DFT results

* Sr2PtSbN (P4/mmm): r2SCAN+rVV10 unit cell volume 121.1 Å³, number of atoms in the cell 5, volume per atom 24.21 Å³
* Pt6TiSi2 (P-6): r2SCAN unit cell volume 135.0 Å³, number of formula units Z 1
* W11MoO36 (P1): r2SCAN+rVV10 conventional cell volume 611.0 Å³, number of atoms in the cell 48, volume per atom 12.73 Å³
* MnAlGe (I4mm): TM volume of the unit cell (6 atoms) 76.01 Å³
* SrSeO4 (P21/c): PBEsol unit cell volume 348.2 Å³, number of atoms in the cell 24
* BeCd2ZnTe4 (I-4): PET-MAD-S 1.6 (machine-learned potential) cell volume V (16 atoms) 476.4 Å³, volume per atom 29.77 Å³
* Sn3Se5 (P21/m): r2SCAN+rVV10 unit-cell volume (16 atoms) 428.3 Å³, volume per atom 26.77 Å³
* Li2MgTiO4 (Pna21): r2SCAN unit-cell volume (Z = 4) 356.2 Å³
* Li2TaNbS6 (Pmc21): PBE cell volume 419.2 Å³, number of atoms in the cell 20
* ZrSn2GeO8 (I-4): PBEsol cell volume (24 atoms) 261.7 Å³
* PtCrO2 (C2/m): r2SCAN volume of the conventional unit cell (8 atoms) 89.25 Å³, volume per atom 11.16 Å³
* Fe2Pd3Pt2 (Cmmm): r2SCAN unit cell volume 204.0 Å³, number of atoms in the cell 14
* FeAl3O6 (Cm): r2SCAN+U unit cell volume (Z = 2) 197.6 Å³, volume per atom 9.880 Å³
* Pt3Ga (I4/mcm): r2SCAN unit cell volume (Z = 4) 239.6 Å³
* AlRe3O12 (R3): r2SCANh unit cell volume (hexagonal axes, 48 atoms) 838.6 Å³
* MgZnSc4O8 (F-43m): PBEsol conventional cell volume 663.3 Å³, number of atoms in the cell 56